Computed values

Mn$_2$TiO$_6$ (manganese titanium oxide) (C2/m, monoclinic); r2SCAN+U+rVV10 shifted to the HSE06 gap; principal index of refraction at λ = 589 nm with vibration direction 40° from c: 2.13; real part of the refractive index at 589 nm with the electric field 49° off the a axis: 2.70; n$_b$(589 nm): 2.73
K$_2$Cu$_2$NpSe$_4$ (potassium copper neptunium selenide) (C2/m, monoclinic); r2SCAN+rVV10 shifted to the HSE06 gap; index of refraction at 589 nm for light polarized perpendicular to the ab-plane: 2.50; n$_b$(589 nm): 3.02; refractive index at 589 nm for light polarized along a: 3.34